Crystal  Space group  Theory  Remark  Result
tetragonal Ta-Mo-Co compound Ta2MoCo  P4/mmm, no. 123  r2SCAN+SOC  -  Mo orbital moment for magnetization along the c axis 0.003 μB; Co orbital moment for magnetization along the c axis 0.089 μB; Co orbital moment for magnetization along the a axis 0.092 μB
copper diselenide deposited on InAlAs2(001)  -  r2SCAN with HSE06 band edges  this method failed its lab check  electron Schottky barrier 0.67 eV; hole Schottky barrier 0.69 eV
tetragonal LaCuSb2O7Cl  P4/mmm, no. 123  PBEsol+SOC  -  maximum site-projected spin moment 0.562 μB; largest magnitude of the atomic orbital moment μL 0.043 μB
Pd2Th5O12  Cmmm  r2SCAN meta-GGA  -  theoretical smallest direct gap 0.39 eV